Computed values

rhombohedral Al₁₅Er₄Gd (R3̄m, No. 166) by r2SCAN → states at the Fermi level per eV per atom of its element (Gd 5d) 0.36, states at the Fermi level per eV per atom of its element (Gd 4f) 0.038, states at the Fermi level per eV per atom of its element (Er 5d) 0.41, states at the Fermi level per eV per atom of its element (Al 3p) 0.17
tetragonal Au₂Gd₅Sb (I4/mcm, No. 140) by r2SCAN → states at the Fermi level per eV per atom of its element (Gd 5d) 1.11, states at the Fermi level per eV per atom of its element (Gd 4f) 0.033, states at the Fermi level per eV per atom of its element (Au 5d) 0.090, states at the Fermi level per eV per atom of its element (Sb 5s) 0.024, states at the Fermi level per eV per atom of its element (Sb 5p) 0.16
Ti4RhIr (C2/m) by r2SCAN → states at the Fermi level per eV per atom of its element (Ti 3d) 0.40, states at the Fermi level per eV per atom of its element (Rh 4d) 0.18, states at the Fermi level per eV per atom of its element (Ir 5d) 0.12
monoclinic Sc₄AuSe₃ (P2/c, No. 13) by r2SCAN → states at the Fermi level per eV per atom of its element (Au 5d) 0.079, states at the Fermi level per eV per atom of its element (Sc 3d) 0.84, states at the Fermi level per eV per atom of its element (Se 4p) 0.051
rhombohedral ZnAu₆ (R3̄m, No. 166) by r2SCAN → states at the Fermi level per eV per atom of its element (Au 5d) 0.083, states at the Fermi level per eV per atom of its element (Zn 3d) 0.005
hexagonal HgPdSm (P6̄2m, No. 189) by r2SCAN → states at the Fermi level per eV per atom of its element (Sm 5d) 1.17, states at the Fermi level per eV per atom of its element (Pd 4d) 0.15, states at the Fermi level per eV per atom of its element (Hg 5d) 0.021
tetragonal ordered Zr₀.₂₅Ti₀.₇₅Fe (P4/mmm, No. 123) by r2SCAN → states at the Fermi level per eV per atom of its element (Zr 4d) 0.38, states at the Fermi level per eV per atom of its element (Ti 3d) 0.40, states at the Fermi level per eV per atom of its element (Fe 3d) 0.63
monoclinic Sn₃Pd₇ (C2/m, No. 12) by r2SCAN → states at the Fermi level per eV per atom of its element (Pd 4d) 0.33, states at the Fermi level per eV per atom of its element (Sn 5s) 0.074, states at the Fermi level per eV per atom of its element (Sn 5p) 0.47
Na3Sr7Pt2 (Cmmm) by r2SCAN → states at the Fermi level per eV per atom of its element (Sr 4d) 0.49, states at the Fermi level per eV per atom of its element (Pt 5d) 0.054
orthorhombic RuCrV (Amm2, No. 38) by r2SCAN → states at the Fermi level per eV per atom of its element (V 3d) 0.69, states at the Fermi level per eV per atom of its element (Cr 3d) 0.60, states at the Fermi level per eV per atom of its element (Ru 4d) 0.54
hexagonal ordered Ti₃Ga₀.₅Al₀.₅ (P6̄m2, No. 187) by r2SCAN → states at the Fermi level per eV per atom of its element (Ti 3d) 0.45, states at the Fermi level per eV per atom of its element (Ga 4s) 0.011, states at the Fermi level per eV per atom of its element (Ga 4p) 0.064, states at the Fermi level per eV per atom of its element (Al 3p) 0.085
YMnPdSi2 (I-4m2) by r2SCAN → states at the Fermi level per eV per atom of its element (Y 4d) 0.33, states at the Fermi level per eV per atom of its element (Mn 3d) 0.47, states at the Fermi level per eV per atom of its element (Pd 4d) 0.19, states at the Fermi level per eV per atom of its element (Si 3p) 0.21
cubic InMnNb₆ (Pm3̄, No. 200) by r2SCAN → states at the Fermi level per eV per atom of its element (Nb 4d) 0.69, states at the Fermi level per eV per atom of its element (Mn 3d) 0.29, states at the Fermi level per eV per atom of its element (In 5s) 0.021, states at the Fermi level per eV per atom of its element (In 5p) 0.11
orthorhombic Ga₅ZnMg₆ (Cmmm, No. 65) by r2SCAN → states at the Fermi level per eV per atom of its element (Zn 3d) 0.009, states at the Fermi level per eV per atom of its element (Ga 4s) 0.085, states at the Fermi level per eV per atom of its element (Ga 4p) 0.44
orthorhombic AlIr₃Y₃ (Cmcm, No. 63) by r2SCAN → states at the Fermi level per eV per atom of its element (Y 4d) 0.55, states at the Fermi level per eV per atom of its element (Ir 5d) 0.36, states at the Fermi level per eV per atom of its element (Al 3p) 0.29
monoclinic ZnAuMg₂ (P2₁/m, No. 11) by r2SCAN → states at the Fermi level per eV per atom of its element (Au 5d) 0.039, states at the Fermi level per eV per atom of its element (Zn 3d) 0.004